DFT results

Formula & Symmetry & Theory & Result \\
\hline
yttrium germanide (YGe₃) & Cmcm, #63 & r2SCAN meta-GGA & mean phonon frequency (Y) 151 cm-1; mean phonon frequency (Ge) 140 cm-1 \\
Ta3Ge & P42/n & r2SCAN meta-GGA & mean phonon frequency (Ta) 132 cm-1; mean phonon frequency (Ge) 232 cm-1 \\
Gd₃SbO₃ & C2/m, #12 & r2SCAN meta-GGA & mean phonon frequency (Gd) 123 cm-1; mean phonon frequency (Sb) 107 cm-1; mean phonon frequency (O) 366 cm-1 \\
CrAsSe & P2₁3, #198 & r2SCAN meta-GGA & mean phonon frequency (Cr) 224 cm-1; mean phonon frequency (As) 175 cm-1; mean phonon frequency (Se) 168 cm-1 \\
Ti7O13 & P-1 & r2SCAN+U & mean phonon frequency (Ti) 290 cm-1; mean phonon frequency (O) 433 cm-1 \\
AuSb₂Xe₂F₁₂ & P-1, #2 & r2SCAN+rVV10 & mean phonon frequency (Au) 90 cm-1; mean phonon frequency (Sb) 238 cm-1; mean phonon frequency (Xe) 72 cm-1; mean phonon frequency (F) 312 cm-1 \\
niobium oxide (Nb₄O₅) & P4₂/nmc, #137 & r2SCAN meta-GGA & mean phonon frequency 359 cm-1; Debye temperature of the mean phonon frequency 689 K; widest phonon gap 24 cm-1; zero point energy 66.8 meV/atom; isochoric specific heat at 298 K 0.382 J/(g K) \\
full-Heusler Sr₂AuBi & - & r2SCAN+rVV10 & mean phonon frequency (Sr) 99 cm-1; mean phonon frequency (Au) 33 cm-1; mean phonon frequency (Bi) 70 cm-1 \\
SrPd & Cmcm & r2SCAN meta-GGA & mean phonon frequency (Sr) 102 cm-1; mean phonon frequency (Pd) 87 cm-1 \\
Cr3C2 & Pnma & r2SCAN meta-GGA & mean phonon frequency (Cr) 276 cm-1; mean phonon frequency (C) 534 cm-1 \\
LaMn2Ge2 & I4/mmm & r2SCAN meta-GGA & mean phonon frequency (La) 105 cm-1; mean phonon frequency (Mn) 174 cm-1; mean phonon frequency (Ge) 162 cm-1 \\
La₄N₂S₃ & Pnnm, #58 & r2SCAN meta-GGA & mean phonon frequency (La) 125 cm-1; mean phonon frequency (N) 390 cm-1; mean phonon frequency (S) 204 cm-1 \\